Simulation summary

* Cr1 O8 S2 [No. 12]: r²SCAN+U+rVV10 magnetization 0.17 T, spin polarization of the density of states at the Fermi level 100 %
* Ba5 Ge1 Pt2 [No. 140]: r2SCAN magnetization 0.019 T, spin polarization of the density of states at the Fermi level -13 %
* La1 Mn1 N2 [No. 59]: r2SCAN magnetization 0.00 T, energy advantage of parallel spin alignment over the best alternative arrangement -193 meV per magnetic atom
* Fe6Ge2P [P-62m]: r2SCAN magnetization 1.37 T, spin polarization of the density of states at the Fermi level -35 %
* Cs3 F9 Hg2 Na1 [No. 164]: r2SCAN magnetization 0.042 T, spin polarization of the density of states at the Fermi level -100 %
* Br6 In3 Np1 [No. 14]: r²SCAN+U magnetization 0.13 T
* ScNi5 [Cmmm]: r2SCAN magnetization 0.34 T, spin polarization of the density of states at the Fermi level -53 %
* CsCa(CO3)2 [C2/c]: r2SCAN magnetization 0.074 T, spin polarization of the density of states at the Fermi level -100 %
* Ni4 Pt7 Ti1 [No. 2]: r2SCAN magnetization 0.31 T, spin polarization of the density of states at the Fermi level -45 %
* S4 Th1 U3 [No. 65]: r2SCAN magnetization 0.18 T, spin polarization of the density of states at the Fermi level 6 %
* Ce1 La2 O6 Rb3 [No. 12]: r²SCAN+U magnetization 0.050 T
* Nb1 Ni1 O4 [No. 109]: r²SCAN+U magnetization 0.18 T
* Cr1 Cu4 Li3 O8 [No. 12]: r²SCAN+U magnetization 0.24 T, spin polarization of the density of states at the Fermi level 100 %
* F6 Fr2 Tc1 [No. 225]: r2SCAN magnetization 0.18 T
* As1 Bi1 N1 Sr4 [No. 63]: r²SCAN+rVV10 magnetization 0.023 T, spin polarization of the density of states at the Fermi level -25 %
* ScAm2NbO7 [Imma]: r2SCAN magnetization 0.96 T
* Cu1 Ni1 Pd6 [No. 12]: r2SCAN magnetization 0.26 T, spin polarization of the density of states at the Fermi level -62 %
* SrUNbO6 [P-31c]: r²SCAN+U magnetization 0.083 T
* scheelite europium orthovanadate: r2SCAN magnetization 0.95 T
* Ba7 Ca5 [No. 12]: r2SCAN magnetization 0.014 T, spin polarization of the density of states at the Fermi level 12 %
* Mn2 N2 Ni1 [No. 139]: r2SCAN magnetization 0.032 T, spin polarization of the density of states at the Fermi level 0.0 %
* Sr3Al2 [Cmmm]: r2SCAN magnetization 0.028 T, spin polarization of the density of states at the Fermi level 0.0 %
* Br8 In2 Sn1 U1 [No. 2]: r²SCAN+U magnetization 0.050 T
* LiNpVO6 [P-1]: r2SCAN magnetization 0.090 T
* KEuMnH6 [F-43m]: r2SCAN magnetization 0.54 T
* CH8CuN2O5P2 [No. 15]: r²SCAN+rVV10 magnetization 0.066 T
* Ce1 Sr1 Zn4 [No. 44]: r2SCAN magnetization 0.11 T, spin polarization of the density of states at the Fermi level 0.0 %
* Bi1 Ni1 O4 [No. 109]: r²SCAN+U magnetization 0.17 T
* Al3 Mn1 Pd4 [No. 166]: r2SCAN magnetization 0.45 T, spin polarization of the density of states at the Fermi level -12 %
* Ag1 F6 Pd1 Rb2 [No. 225]: r2SCAN magnetization 0.071 T, spin polarization of the density of states at the Fermi level 100 %
* Fe4 Ir1 Ni1 [No. 11]: r2SCAN magnetization 2.06 T, spin polarization of the density of states at the Fermi level -64 %
* Ag1 Ge1 Mn2 Te4 [No. 121]: r²SCAN+rVV10 magnetization 0.42 T, spin polarization of the density of states at the Fermi level -32 %